First-principles data

- Al2Se5 [C2/m]: r2SCAN+rVV10 conventional cell volume 349.1 Å³, number of formula units Z 2
- Co4Zn [P3m1]: r2SCAN conventional cell volume 56.05 Å³, number of formula units Z 1, volume per atom 11.21 Å³
- Fe11Ir5 [P4/mmm]: r2SCAN conventional cell volume (16 atoms) 207.7 Å³, volume per atom 12.98 Å³
- KLi2Sb [R-3m]: HSE06 conventional cell volume (hexagonal axes, Z = 3) 334.8 Å³
- HfZrSnC [P63mc]: HSE06 conventional cell volume (8 atoms) 140.7 Å³
- NaLi3GeO4 [Ama2]: PBE conventional cell volume (36 atoms) 389.2 Å³
- KNaBi2O6 [R3]: r2SCAN conventional cell volume (hexagonal axes) 419.1 Å³, number of formula units Z 3
- CsV2F6 [Imma]: PBE+U conventional cell volume 607.7 Å³, number of formula units Z 4, volume per atom 16.88 Å³